Computed values

[DFT-r2SCAN] tetragonal AuPPd₅ [P4/mmm, no. 123]: plasma energy = 4.12 eV, √⟨v_F²⟩ = 4.90 ×10⁵ m/s, ρ0λ product = 15.5 ×10⁻¹⁶ Ω m², minimum plasma frequency = 3.52 eV, largest intraband plasma frequency = 4.39 eV, resistivity–mean free path product along the best axis = 14.2 ×10⁻¹⁶ Ω m²
[DFT-r2SCAN] orthorhombic Mo₃PtTi₄ [Pmmm, no. 47]: plasma energy = 5.63 eV, √⟨v_F²⟩ = 4.34 ×10⁵ m/s, ρ0λ product = 7.27 ×10⁻¹⁶ Ω m², minimum plasma frequency = 4.58 eV, largest intraband plasma frequency = 6.69 eV, resistivity–mean free path product along the best axis = 5.37 ×10⁻¹⁶ Ω m²
[DFT-r2SCAN] orthorhombic Ba₂Br₅ [Ibam, no. 72]: cell length a = 8.664 angstrom, b-axis length = 17.02 angstrom, c lattice constant = 6.299 angstrom, D_calc = 4.821 g/cm^3, average nearest-neighbour interatomic distance = 3.228 angstrom, shortest Br nearest-neighbour distance = 3.149 angstrom
[DFT-r2SCAN] Ti2NbAl3 [Cmmm], (010) surface, 11.9 Å film: density of states within about 0.2 eV of the Fermi energy = 0.689 states/eV per atom